DFT results

Pd₅NiGeSi₂ [Amm2, No. 38]; HSE06; cell volume (18 atoms): 248.8 Å³; volume per atom: 13.82 Å³
Ca2Pt4InSi3 [P-4m2]; r2SCAN; cell volume (Z = 1): 184.7 Å³